compound  symmetry  theory  mean coefficient of linear thermal expansion at T = 300 K [×10⁻⁶ K⁻¹]  Grüneisen constant γ at 300 K  isobaric heat capacity at 300 K [J/(mol K)]  absolute entropy at 298.15 K [J/(mol K)]  measured
ordered Sr$_{0.5}$Ca$_{0.5}$Te  P4/mmm, no. 123  GGA-PBEsol  15.87  1.508  49.70  87.02  -
rock-salt sodium bromide (NaBr)  Fm$\bar{3}$m, no. 225  PET-OMAD-S (machine-learned potential)  40.69  1.658  51.56  86.70  linear thermal expansion coefficient 43 10⁻⁶/K (NaCl type), Grüneisen parameter 1.55 (NaCl structure, high-temperature limit), heat capacity 51.46 J/(mol K) (rock salt, 295 K), standard entropy 86.82 J/(mol K) (single crystal, 298.15 K, low-temperature calorimetry)